| Crystal | Space group | Case | Theory | Remark | Result |
|---|---|---|---|---|---|
| BaPtSb | P-6m2 | - | DFT (r2SCAN) | - | density of electronic states g(E) within roughly 0.2 eV on either side of the Fermi level 0.658 states/eV per atom; mean carrier speed at the Fermi energy 4.585 10⁵ m/s; unscreened plasma energy averaged over polarisation directions 4.275 eV; bare in-plane plasma frequency ω$_p$,ab 5.112 eV; c-axis Drude plasma frequency 1.601 eV; bulk resistivity × MFP, directional mean 18.31 10⁻¹⁶ Ω m² |
| Sn4SSe2Te | Cmmm | - | DFT (PBEsol) | - | lowest optical phonon frequency at Γ (imaginary shown as negative) 28.22 1/cm |
| rhombohedral caesium germanium chloride | - | - | hybrid DFT (HSE06) | - | computed smallest direct gap 3.11 eV |
| Ba$_3$Ta$_2$O$_8$ | R-3m | - | DFT (PBEsol) | - | average volume per atom 17 Å^3/atom |
| Cu3Au-type VPt$_3$ | - | T = 600 K | DFT (r2SCAN) | - | 3rd-order/2nd-order force ratio in percent for thermal displacements with classical statistics 23; 4ph percentage of the scattering rate of heat-carrying modes 13; 100 × κ$_C$/(κ$_P$ + κ$_C$) 5 |
| TlSH | Cmcm | - | DFT (r2SCAN) | - | closest H–S contact distance 1.35 Å; closest Tl–S contact distance 3.29 Å |
| Zn3SnF8 | Cm | 119Sn Mössbauer spectrum | DFT (r2SCAN) | - | δ(Sn) relative to CaSnO$_3$ or SnO$_2$ 3.46 mm/s; Sn Mössbauer ΔE$_Q$ 2.06 mm/s; electric field gradient V$_{zz}$ at Sn -24.9 ×10²¹ V/m²; tin electric field gradient (EFG) asymmetry parameter 0.07 |
| chalcopyrite magnesium silicon diphosphide | - | - | PET-OMat-S+D3(BJ) (machine-learned potential) | - | E$_f$ -0.4 eV atom⁻¹ |
| Hf$_2$BBi | R-3m | - | DFT (r2SCAN) | - | CIELAB lightness L* 81; CIELAB a* (+ red, − green) 1; CIE b* 6; CIELAB chroma C* 6 |
| AuRh$_7$ | Fm-3m | under uniaxial strain of +1.2% in the [110] direction | r2SCAN+rVV10 | - | average volume per atom 14 Å^3/atom |
| TmCuMo$_2$O$_8$ | P2/c | - | hybrid DFT (HSE06) | 4f moments left out | magnetization M 0.0 Bohr magnetons per atom |
| Sr$_3$Ga$_3$SbSi$_2$O$_{14}$ | P321 | oxygen vacancy defect, 6g (0.09, 0.22, 0.77) | hybrid DFT (HSE06) | From another starting structure this defect rearranged the whole cell, so a lower form exists, its energies are upper limits, and its levels may be wrong | transition level (+2/0) above E$_v$ 2.66 eV; transition level (+2/0) below E$_c$ 2.85 eV |